At the HSE06+D3(BJ) level, PtSTe [No. 8] shows a unit cell volume (Z = 6) of 385.0 Å³. At the SevenNet-0 (machine-learned potential) level, Cs3TeO4F [No. 140] shows a unit cell volume (Z = 4) of 912.9 Å³. According to vdW-DF-C09, hexagonal NiTe has a unit cell volume of 71.85 Å³ and a number of formula units Z of 2. According to r2SCAN+rVV10, KHI2 [C2/c] has a unit cell volume of 599.6 Å³, a number of atoms in the cell of 16 and a volume per atom of 37.47 Å³. According to DFT (r2SCAN), Pd5Cu [No. 12] has a unit cell volume (Z = 2) of 173.5 Å³ and a volume per atom of 14.46 Å³. At the PET-OMAD-S (machine-learned potential) level, GaAl2N2P [No. 156] shows a unit cell volume of 81.56 Å³, a number of formula units Z of 1 and a volume per atom of 13.59 Å³. According to DFT (r2SCAN), Ta2Co2AlAs [No. 40] has a unit cell volume of 734.5 Å³ and a number of atoms in the cell of 48. At the r2SCAN+D4 level, IBr [No. 63] shows a unit cell volume (8 atoms) of 304.2 Å³. At the DFT (r2SCAN) level, Cu3GeF8 [C222] shows a unit cell volume (Z = 2) of 323.0 Å³ and a volume per atom of 13.46 Å³. According to PET-OMAD-S (machine-learned potential), Ir3Sn4 [No. 166] has a unit cell volume (hexagonal axes) of 422.0 Å³ and a number of formula units Z of 3. At the GFN1-xTB (tight binding) level, Ga3AlP2As2 [Pmm2] shows a unit cell volume of 181.6 Å³ and a number of formula units Z of 1. At the DFT (r2SCAN) level, Mg2Rh2B [Immm] shows a unit cell volume (10 atoms) of 142.7 Å³ and a volume per atom of 14.27 Å³.